Cd4SnS4Te (space group R3m) / MACE-MPA-0 (machine-learned potential) (remark: without LO-TO splitting) / highest-frequency Γ mode without LO–TO splitting 235 cm-1
Mg2PoTe (space group I-42d, no. 122) / HSE06+D3 / formation energy -0.82 eV per atom
alpha-Bi2Ti4O11 / DFT (r2SCAN) / 46 component of the elastic stiffness tensor in Voigt notation 2.3 GPa
RbLaSiSe4 (space group P2_1/m, no. 11) / r2SCAN+rVV10 / m*_DOS (electrons) 2.0 m₀ / effective density of states for electrons at T = 300 K 7e+19 cm^-3 / E_CB2 − E_CB1 0.31 eV / effective mass of a hole (m*_h) 0.66 m₀ / m*_DOS,h 1.7 m₀ / effective valence band density of states (300 K) 5.4e+19 cm^-3
Sc2Cl3 (space group C2/m, no. 12) / r2SCAN+rVV10 / electron effective mass along the b axis 1.6 m₀ / conduction-band effective mass at 15° from the c axis 3.8 m₀ / m_e* at 15° from the (100) plane normal 6.3 m₀
Ba2Pb(AsO4)2 (space group R-3m) / r2SCAN shifted to the HSE06 gap / zero-frequency electronic refractive index 1.91 / high-frequency dielectric constant 3.63 / n(589 nm) 1.94 / optical birefringence (λ → ∞) 0.029 / Δn(589 nm) 0.029 / Abbe's number 38
ordered Sr0.5Ca0.5LaTe2 (space group P2/m, no. 10) / r2SCAN+rVV10 / volume per atom 33.9 Å³/atom
Pb3GeTe8 (space group P422, no. 89) / r2SCAN+SOC (remark: doubtful: it includes the strain energy of another functional's geometry) / formation energy -0.13 eV per atom
layered perovskite KLaTiO4, at a temperature of 300 K / DFT (r2SCAN) / third- to second-order force ratio F_3/F_2 in percent at classical thermal displacements 14 / 4ph percentage of the scattering rate of heat-carrying modes 14 / coherences' conductivity κ_C as a percentage of total lattice thermal conductivity 11
GaSb3STe5 (space group R3m, no. 160) / r2SCAN+rVV10 (remark: without LO-TO splitting) / highest-frequency Γ mode without LO–TO splitting 220 cm-1
MnNi3 (space group R-3m, no. 166) / DFT (r2SCAN) (remark: metallic, and in good metals electrons carry most of the heat) / B/G 2.05 / longitudinal wave speed c_L 6.00 km s⁻¹ / shear wave velocity 3.26 km s⁻¹ / average speed of sound 3.64 km s⁻¹ / Θ_D 484 K / minimum lattice contribution to the thermal conductivity 1.4 W/m-K
half-Heusler ScAuSn (space group F-43m, no. 216), nitrogen at the tin position (N_Sn), under the most favorable growth conditions for the defect / r2SCAN with HSE06 band edges / formation energy for E_F in the middle of the band gap 4.97 eV